Simulation summary

Within GGA-PBEsol, Ag3Ni (space group P4/mmm) is found to have a unit cell volume of 60.07 Å³, a number of formula units Z of 1 and a volume per atom of 15.02 Å³. Pb2FeF6 (space group Cmce) was studied in r2SCAN+U, where its volume of the conventional unit cell (Z = 4) equals 501.8 Å³. HgO (space group C2/c) was studied in rev-vdW-DF2, where its volume of the conventional unit cell equals 133.4 Å³ and its number of formula units Z equals 4. Within DFT-LDA, Mo6IrAl (space group P4/mmm) is found to have a volume of the conventional unit cell of 117.7 Å³, a number of atoms in the cell of 8 and a volume per atom of 14.71 Å³. Within GGA-PBE, Sr2TiIrS6 (space group I4/m) is found to have a cell volume V of 418.1 Å³ and a number of atoms in the cell of 20. Within r2SCAN+rVV10, La2PtAs (space group Cmcm) is found to have a volume of the conventional unit cell of 435.0 Å³ and a number of atoms in the cell of 16. WReS3Te (space group P21/m) was studied in r2SCAN+rVV10, where its unit cell volume (12 atoms) equals 239.5 Å³. Within GGA-PBEsol, Sn2Si3Se6 (space group C2) is found to have a volume of the unit cell (Z = 2) of 504.4 Å³. CaY4Te5 (space group I4/m) was studied in r2SCAN+rVV10, where its cell volume equals 585.8 Å³ and its number of formula units Z equals 2. HfZr2MoN4 (space group P2/m) was studied in GGA-PBEsol, where its unit-cell volume equals 89.48 Å³ and its number of formula units Z equals 1. Within rVV10, half-Heusler MnNiSb (space group F-43m) is found to have a cell volume V of 210.6 Å³ and a number of atoms in the cell of 12. Sb4Te5S (space group Cm) was studied in r2SCAN+rVV10, where its conventional cell volume equals 631.4 Å³ and its number of formula units Z equals 2. Within r2SCAN+U, Cu2FeF6 (space group P2_1/c) is found to have a unit-cell volume of 209.9 Å³, a number of atoms in the cell of 18 and a volume per atom of 11.66 Å³. Within r2SCAN+D3(BJ), AlClBr2 (space group P1) is found to have a volume of the conventional unit cell of 205.3 Å³, a number of formula units Z of 2 and a volume per atom of 25.67 Å³. Within r²SCAN, NaCo5S8 (space group C2/m) is found to have a volume of the unit cell of 441.8 Å³, a number of formula units Z of 2 and a volume per atom of 15.78 Å³. WSe2 (space group P-6m2) was studied in r2SCAN+D4, where its unit cell volume (3 atoms) equals 68.07 Å³. Within optB88-vdW, Ta2WVC4 (space group Amm2) is found to have a volume of the unit cell (Z = 2) of 174.0 Å³ and a volume per atom of 10.87 Å³. Pb7SnTe8 (space group Fm-3m) was studied in HSE, where its unit cell volume (Z = 4) equals 2194 Å³ and its volume per atom equals 34.28 Å³. Within PET-MAD-S 1.6 (machine-learned potential), TeS (space group P6_3mc) is found to have a cell volume V of 155.7 Å³ and a number of formula units Z of 2. Within r²SCAN, Cu4Pt4Au (space group Imm2) is found to have a cell volume V of 252.9 Å³ and a number of atoms in the cell of 18. SiSn (space group P6_3mc) was studied in GFN1-xTB (tight binding), where its unit cell volume equals 329.7 Å³ and its number of formula units Z equals 6. Within r²SCAN, Na4Ni3ScO8 (space group C2/m) is found to have a unit cell volume of 326.4 Å³, a number of formula units Z of 2 and a volume per atom of 10.20 Å³. LaYCu2Ge2H2 (space group P-3m1) was studied in r²SCAN, where its cell volume equals 125.9 Å³, its number of atoms in the cell equals 8 and its volume per atom equals 15.74 Å³. 9R Li (space group R-3m) was studied in r²SCAN, where its conventional cell volume (hexagonal axes) equals 186.5 Å³, its number of atoms in the cell equals 9 and its volume per atom equals 20.72 Å³. Within r²SCAN, TaNbCrRu (space group P4mm) is found to have a cell volume (4 atoms) of 60.66 Å³. Within r²SCAN, MnRhTiS4 (space group Cm) is found to have a unit cell volume of 241.1 Å³ and a number of atoms in the cell of 14. Within r²SCAN, Na5OsO6 (space group C2/m) is found to have a cell volume V (24 atoms) of 283.4 Å³ and a volume per atom of 11.81 Å³. Within HSEsol, Sr8Pa3IrF44 (space group P1) is found to have a unit cell volume (Z = 1) of 863.5 Å³ and a volume per atom of 15.42 Å³. TiPdSi (space group P4/nmm) was studied in SevenNet-0 (machine-learned potential), where its cell volume V equals 92.63 Å³ and its number of atoms in the cell equals 6. Within GGA-PBE, MnFe4Pd2Ni3 (space group P4mm) is found to have a cell volume of 125.7 Å³ and a number of formula units Z of 1. fcc Sr was studied in MACE-MPA-0 (machine-learned potential), where its volume of the unit cell equals 219.2 Å³ and its number of atoms in the cell equals 4. Within GGA-PBE, AgInOSe (space group P3m1) is found to have a volume of the unit cell of 85.80 Å³, a number of atoms in the cell of 4 and a volume per atom of 21.45 Å³.